Simulation summary

r2SCAN+rVV10 gives Si36C52H12 glass (2.365 g/cm3) (remark: a learned potential made the glass) a S_vib at room temperature of 1.115 k_B per atom and a zero point energy E_ZP of 129 meV atom⁻¹.